Calculations on CrNb₂Rh₉ (space group P4/mmm) with r2SCAN meta-GGA yield an E_f of -0.4 eV/atom.

Calculations on UHCl2 (space group P63/mmc) with r2SCAN+rVV10 yield an E_f of -1.7 eV/atom.

With RPA@r2SCAN, we obtain for MoPtRh (space group I4mm) an E_f of -0.3 eV/atom.

With DFT-LDA, we obtain for GeHgS (space group P3m1) (remark: doubtful: it relaxed to a cell whose proportions differ from the given one's by over 8%) an E_f of -0.1 eV/atom.

With r2SCAN+rVV10, we obtain for BiSb₅Y₆ (space group C2/m) an E_f of -1.4 eV/atom.

With r2SCAN meta-GGA, we obtain for Ca₂N₄SrW (space group Pbca) an E_f of -1.3 eV/atom.

With GGA-PBEsol, we obtain for C₄Hf₂SiTi (space group P3m1) an E_f of -0.1 eV/atom.

With SevenNet-0 (machine-learned potential), we obtain for CdPb₂S₃ (space group Amm2) an E_f of -0.5 eV/atom.

With r2SCAN+rVV10, we obtain for N₂Sc₃Si (space group P6₃/mmc) an E_f of -1.7 eV/atom.

With HSE06 hybrid DFT, we obtain for Li2MoO3(TeO3) (space group P21/c) an E_f of -1.8 eV/atom.

With r2SCAN meta-GGA, we obtain for CaPt₃Sc₂ (space group P4/mmm) an E_f of -1.2 eV/atom.

Calculations on HfPdSi (space group P6̄2m) with r2SCAN meta-GGA yield an E_f of -0.9 eV/atom.